DFT results

SrFe2I8 in C2/m, no. 12
functional: r²SCAN+U+rVV10
electron density-of-states effective mass: 7.2 m0
effective density of states at the conduction band edge at 300 K: 4.9e+20 per cm³
E(next same-spin CB) − E(lowest CB): 0.01 eV
hole mass: 3.2 m0
effective hole mass for density of states calculations: 3.7 m0
hole effective density of states (Nv) at 300 K: 1.8e+20 per cm³

Y2ZnGe3 in Pnma
functional: r²SCAN
occupation n_4p per Ge atom: 3.1
occupied Ge 4p band center relative to the Fermi level: -3.04 eV